Zr2AgAl in #123 (+1.5% axial strain along [110] at fixed cross-section) was studied in r²SCAN, where its min. optical phonon freq. at Γ (imag. as negative) equals 106.3 1/cm.
TaW2N3 in #123 was studied in WC, where its min. optical phonon freq. at Γ (imag. as negative) equals 127.3 1/cm.
Within AM05, wurtzite indium nitride (-2.4% axial strain along [11-20] at fixed cross-section) (remark: doubtful: the result may have an error that comes from the set-up or the analysis) is found to have a min. optical phonon freq. at Γ (imag. as negative) of 80.48 1/cm.
Within Tersoff (force field), ordered Ge0.3Si0.7 in #160 is found to have a min. optical phonon freq. at Γ (imag. as negative) of 70.41 1/cm.
Within PET-OMat-S (machine-learned potential), TiWCo2Si4 in P2/m is found to have a min. optical phonon freq. at Γ (imag. as negative) of 119.1 1/cm.
Sr2RuGaO6 in Fm-3m was studied in SevenNet-0 (machine-learned potential) (remark: not the ground state), where its min. optical phonon freq. at Γ (imag. as negative) equals -147.8 1/cm.
Within r2SCAN+D3(BJ), Sr2SCl2 in #166 (fixed Sr2SBr2 cell) is found to have a min. optical phonon freq. at Γ (imag. as negative) of 65.48 1/cm.
indium(I) bromide in #63 ((010) plane strained biaxially by -1.5%) was studied in PET-OMAD-S+D3(BJ) (machine-learned potential), where its min. optical phonon freq. at Γ (imag. as negative) equals 21.10 1/cm.
Within GGA-PBEsol, Ni4MnGe3 in Im-3m (remark: not the ground state) is found to have a min. optical phonon freq. at Γ (imag. as negative) of -60.62 1/cm.
SrBePH in #156 (fixed CaBePH cell) was studied in r²SCAN, where its min. optical phonon freq. at Γ (imag. as negative) equals 230.5 1/cm.
Within GGA-PBEsol, ScPd5P in #123 is found to have a min. optical phonon freq. at Γ (imag. as negative) of 96.06 1/cm, a phonon-induced electrical resistivity parallel to the basal plane at 300 K of 23.98 micro-ohm cm, a c-axis resistivity due to electron-phonon scattering at 300 K of 14.21 micro-ohm cm, an electron-phonon coupling constant λ of 0.218 and an average distance an electron travels between collisions at 300 K of 19.54 nm.
RbYS2 in #194 was studied in PET-OMat-S (machine-learned potential), where its min. optical phonon freq. at Γ (imag. as negative) equals 43.58 1/cm.
Within GGA-PBEsol, Ti3Ag in Pm-3n (-2% biaxial strain in the (001) plane) is found to have a min. optical phonon freq. at Γ (imag. as negative) of 121.8 1/cm.
Within r²SCAN, NbSi in #62 is found to have a min. optical phonon freq. at Γ (imag. as negative) of 129.2 1/cm.
Within PET-OMAD-S (machine-learned potential), La2PtPd in #225 is found to have a min. optical phonon freq. at Γ (imag. as negative) of 31.72 1/cm.
Within r2SCAN+D4, BeZn3S4 in P-4m2 is found to have a min. optical phonon freq. at Γ (imag. as negative) of 82.72 1/cm, a relative permittivity ε_r (electronic contribution, averaged over directions) of 5.327, a directionally averaged long-wavelength refractive index of 2.308 and a refractive index difference n_e − n_o of 0.018.
Sc2CuAgSe4 in #8 (P = 1.5 GPa) was studied in r²SCAN, where its min. optical phonon freq. at Γ (imag. as negative) equals 55.29 1/cm.
BaCuAlSi2 in #119 was studied in SevenNet-l3i5 (machine-learned potential), where its min. optical phonon freq. at Γ (imag. as negative) equals 59.88 1/cm.
Within DFT-LDA, Cs2PbCl4Br2 in #139 is found to have a min. optical phonon freq. at Γ (imag. as negative) of 39.72 1/cm.
Within r²SCAN, CoAgTe4 in #10 (P = 1 GPa) is found to have a min. optical phonon freq. at Γ (imag. as negative) of 60.78 1/cm.
Within GGA-PBEsol, LiCuAl2S4 in I-4 (on the lattice of LiCuAl2Se4) is found to have a min. optical phonon freq. at Γ (imag. as negative) of 72.52 1/cm, a relative permittivity ε_r (electronic contribution, averaged over directions) of 5.461, a directionally averaged long-wavelength refractive index of 2.337 and a refractive index difference n_e − n_o of -0.016.
Within HSE, CuNiGe3O8 in Cm is found to have a min. optical phonon freq. at Γ (imag. as negative) of 158.2 1/cm.
Within PET-OMat-S (machine-learned potential), MoNiGe2 in P4mm is found to have a min. optical phonon freq. at Γ (imag. as negative) of 35.34 1/cm.
ZrTi2C in Cmmm was studied in SevenNet-l3i5 (machine-learned potential), where its min. optical phonon freq. at Γ (imag. as negative) equals 110.1 1/cm.